{"compound": "sodium hexafluoroaluminate", "space_group": "P2₁/c", "method": "DFT (PBEsol)", "unit cell volume [Å³]": 235.8, "number of atoms in the cell": 20}
{"compound": "SrRhBi2", "space_group": "Cmcm", "method": "r2SCAN+rVV10", "unit cell volume (16 atoms) [Å³]": 452.2}
{"compound": "Kr", "space_group": "Im-3m", "method": "PBEsol+D3(BJ)", "unit cell volume [Å³]": 93.90, "number of atoms in the cell": 2}
{"compound": "ZrSe2", "space_group": "Fm-3m", "method": "SevenNet-l3i5 (machine-learned potential)", "unit cell volume (12 atoms) [Å³]": 292.4, "volume per atom [Å³]": 24.36}
{"compound": "CoNiSi₂", "space_group": "Pmn2₁", "method": "DFT (PBE)", "unit cell volume (Z = 2) [Å³]": 95.68}
{"compound": "Mn6RhPt", "space_group": "P4/mmm", "method": "DFT (r2SCAN)", "unit cell volume [Å³]": 113.5, "number of atoms in the cell": 8, "volume per atom [Å³]": 14.19}
{"compound": "AlSbO4", "space_group": "Cmmm", "method": "hybrid DFT (HSE06)", "unit cell volume [Å³]": 121.8, "number of atoms in the cell": 12}
{"compound": "inverse perovskite Ba₃PbO", "method": "DFT (r2SCAN)", "unit cell volume [Å³]": 165.4, "number of formula units Z": 1}
{"compound": "TiTa₂Ir", "space_group": "P4₂/mmc", "method": "PET-OMat-S (machine-learned potential)", "unit cell volume [Å³]": 134.5, "number of atoms in the cell": 8, "volume per atom [Å³]": 16.81}
{"compound": "Cd5Hg3SSeTe6", "space_group": "P1", "method": "DFT (PBE)", "unit cell volume [Å³]": 550.0, "number of atoms in the cell": 16, "volume per atom [Å³]": 34.37}
{"compound": "SrAuP", "space_group": "Cmc2₁", "method": "DFT (r2SCAN)", "unit cell volume (12 atoms) [Å³]": 300.1}
{"compound": "Hf₃Co₂Cu", "space_group": "Cmmm", "method": "DFT (r2SCAN)", "unit cell volume (Z = 2) [Å³]": 194.4}